DFT results

intermetallic LuPb2 [P6_222]; r2SCAN; unit cell volume 248.0 Å³; number of formula units Z 3
wurtzite indium mononitride; PBEsol; unit-cell volume (4 atoms) 61.64 Å³
clinosafflorite (cobalt diarsenide); LDA; cell volume V 176.8 Å³; number of atoms in the cell 12
barium titanium lead oxide Ba2TiPbO6 [P4/mmm]; vdW-DF-cx; cell volume V (Z = 1) 143.3 Å³; volume per atom 14.33 Å³
Pb3P2Se6 [P-3]; PBEsol; volume of the conventional unit cell (11 atoms) 305.9 Å³; volume per atom 27.81 Å³
TaN [P63mc]; r2SCAN; unit cell volume (4 atoms) 51.78 Å³
potassium tantalum aluminum oxide K2TaAlO6 [Fm-3m]; SOGGA; unit cell volume 473.8 Å³; number of formula units Z 4
orthorhombic GdTiO3; HSE06; cell volume V (20 atoms) 235.8 Å³; volume per atom 11.79 Å³
M'-YTaO4 [P2/c]; PET-OMAD-S (machine-learned potential); cell volume V (12 atoms) 145.2 Å³; volume per atom 12.10 Å³
SrZrO3 [Imma]; PET-OMat-S+D3(BJ) (machine-learned potential); unit cell volume 278.6 Å³; number of atoms in the cell 20; volume per atom 13.93 Å³
thallium bismuth fluoride TlBiF4 [R-3m]; vdW-DF3-opt2; unit cell volume (hexagonal axes, 18 atoms) 333.6 Å³; volume per atom 18.53 Å³
intermetallic Ba2Hg [I4/mmm]; r²SCAN+rVV10; unit-cell volume (6 atoms) 265.5 Å³
titanium molybdenum carbide TiMoC [P31m]; r2SCAN; volume of the conventional unit cell (Z = 3) 112.6 Å³
cadmium magnesium sulfide CdMg6S7 [R3m]; PBEsol; unit-cell volume (hexagonal axes, 42 atoms) 960.5 Å³
RbMgSbBr6 [P312]; r²SCAN+D3(BJ); cell volume (Z = 1) 322.0 Å³; volume per atom 35.78 Å³
cesium lithium palladium fluoride CsLiPdF6 [P312]; mBEEF; cell volume V (Z = 1) 157.4 Å³